Crystal & Space group & Functional & Result \\
\hline
UPd₅Ag₂ & I4/mmm, no. 139 & DFT (r2SCAN) & volume 16.8 Å³ per atom \\
Pd8AuIn2 & C2/m & DFT (r2SCAN) & absorption of a small sphere in water (400 to 700 nm) 20 μm²/μm³; absorption of a small sphere in water (700 to 1350 nm) 4.8 μm²/μm³ \\